First-principles data

CaBi₆Zr₆F₄₄ (F4̄3m, cubic) / PBE0 / total magnetic moment: 0.00 μB/formula unit
FrFe₂Cl₇ (P2₁/m, monoclinic) / r2SCAN+U / total magnetic moment: 0.00 μB/formula unit
FePd₆Ir (P4/mmm, tetragonal) / LDA (remark: another spin order may be lower) / total magnetic moment: 3.64 μB/formula unit
LiTmAg₃Al (R3m, rhombohedral) / r2SCAN (remark: 4f moments left out) / total magnetic moment: 0.00 μB/formula unit
KMoOsO₆ (P312, trigonal) / r2SCAN (remark: doubtful: two programs disagree under PBEsol; another spin order may be lower) / total magnetic moment: 3.00 μB/formula unit
Mn₂OSe (R3̄m, rhombohedral) / PBEsol / total magnetic moment: 0.00 μB/formula unit
Cs3CoO3 (P21/c) / r2SCAN (remark: another spin order may be lower) / total magnetic moment: 4.00 μB/formula unit
Cs₂FeSe₂O₆ (R3̄m, rhombohedral) / HSE06 (remark: another spin order may be lower) / total magnetic moment: 4.00 μB/formula unit
Sn(TeO₃)₂ (Pc, monoclinic) / r2SCAN / total magnetic moment: 0.00 μB/formula unit
KLiGd₂Mo₄O₁₆ (C2/c, monoclinic) / r2SCAN (remark: the magnetic order is undecided) / total magnetic moment: 0.00 μB/formula unit
D019 WCo₃ (P6₃/mmc, hexagonal) / PBEsol (remark: other calculations of this phase find no net moment) / total magnetic moment: 0.77 μB/formula unit
TeSe5 (C2) / optB86b-vdW / total magnetic moment: 0.00 μB/formula unit